Simulation summary

When Cd₂HgZn₃Te₆ (P3m1) is calculated with HSE06 hybrid DFT, the unit cell volume is 385.4 Å³ and the number of formula units Z is 1.

When C16H38Br2N2O2 (P-1) is calculated with r²SCAN+rVV10, the unit cell volume (Z = 1) is 494.4 Å³.

When HfCo₂Ni₂In₃ (P4̄m2) is calculated with MACE-MPA-0 (machine-learned potential), the unit cell volume is 123.3 Å³ and the number of formula units Z is 1.

We ran SevenNet-l3i5 (machine-learned potential) on LaLuY₂O₆ (Pm) and found that its unit cell volume (10 atoms) is 143.3 Å³ and its volume per atom is 14.33 Å³.

We ran r2SCAN meta-GGA on KNaTi₂O₅ (Cm) and found that its unit cell volume (18 atoms) is 266.4 Å³ and its volume per atom is 14.80 Å³.

When Rb₄NaPa₃Se₈ (R3̄m) is calculated with r²SCAN+rVV10, the unit cell volume (hexagonal axes, 48 atoms) is 1511 Å³.

When GeSnO₄ (Cmmm) is calculated with MACE-MPA-0 (machine-learned potential), the unit cell volume (12 atoms) is 133.5 Å³ and the volume per atom is 11.13 Å³.

We ran PET-OMat-S (machine-learned potential) on Li₈Te₃S (Pm3̄m) and found that its unit cell volume is 251.9 Å³, its number of formula units Z is 1 and its volume per atom is 20.99 Å³.